tetragonal SnO | vdW-DF3-opt2 | volume of the conventional unit cell 71.36 Å³ | number of formula units Z 2
SrPtI6 [R-3m] | r²SCAN+D3(BJ) | conventional cell volume (hexagonal axes, 24 atoms) 1034 Å³ | volume per atom 43.07 Å³
HgCdSe2 [Pmn21, No. 31] | Stillinger-Weber (force field) | volume of the unit cell 223.3 Å³ | number of formula units Z 2
TiHf3C2N2 [P4mm, No. 99] | PBE | unit cell volume 93.77 Å³ | number of formula units Z 1
tetragonal LiBO2 | r2SCAN | unit cell volume (16 atoms) 114.1 Å³ | volume per atom 7.130 Å³
AlGa2In2As5 [R3m, No. 160] | rev-vdW-DF2 | volume of the unit cell (hexagonal axes) 767.6 Å³ | number of atoms in the cell 30
Pt2SeO [P4/mmm, No. 123] | AM05 | volume of the unit cell 61.20 Å³ | number of atoms in the cell 4 | volume per atom 15.30 Å³
Ba2LiAuAs2 [P-6m2] | PBEsol | unit cell volume (Z = 1) 158.1 Å³
RuSi2 [Fm-3m, No. 225] | PBE | volume of the conventional unit cell 183.2 Å³ | number of atoms in the cell 12
Mg2Cd5Se7 [R3m, No. 160] | r2SCAN | unit cell volume (hexagonal axes) 1181 Å³ | number of formula units Z 3
SnInAgTe4 [I-4, No. 82] | HSE06 | conventional cell volume 493.2 Å³ | number of atoms in the cell 14 | volume per atom 35.23 Å³
Ga2RuLi [Fm-3m, No. 225] | PW91 | unit-cell volume (Z = 4) 224.0 Å³
RbCdScSe3 [Cmcm] | r²SCAN+rVV10 | cell volume 664.1 Å³ | number of atoms in the cell 24
Hg8S2Se3Te3 [Pm, No. 6] | PBE | unit cell volume 513.0 Å³ | number of formula units Z 1
SnCoBa2 [R3m, No. 160] | PET-OMat-S (machine-learned potential) | volume of the unit cell (hexagonal axes) 480.7 Å³ | number of formula units Z 3
TeSe [C2, No. 5] | PBEsol | unit-cell volume (12 atoms) 332.4 Å³
Zr3Ge5 [Cmcm, No. 63] | r2SCAN | unit cell volume 589.1 Å³ | number of atoms in the cell 32 | volume per atom 18.41 Å³
GdCs5O4 [R3, No. 146] | PBE | conventional cell volume (hexagonal axes) 915.6 Å³ | number of atoms in the cell 30
MoSnO2 [P2/c, No. 13] | r²SCAN+U | volume of the conventional unit cell (8 atoms) 121.4 Å³
SnGe2Si7 [R3m] | r2SCAN | unit cell volume (hexagonal axes) 658.6 Å³ | number of formula units Z 3 | volume per atom 21.95 Å³
In2W2PSi [Amm2, No. 38] | PBE+D3(BJ) | conventional cell volume 221.5 Å³ | number of atoms in the cell 12
B2NP [Amm2, No. 38] | rVV10 | unit-cell volume (24 atoms) 308.2 Å³ | volume per atom 12.84 Å³
Mo7Nb8BiO32 [Fmmm, No. 69] | r²SCAN+U | volume of the unit cell 2342 Å³ | number of formula units Z 4 | volume per atom 12.20 Å³
Co3OF5 [P1, No. 1] | PBE+U | unit-cell volume 105.9 Å³ | number of formula units Z 1 | volume per atom 11.77 Å³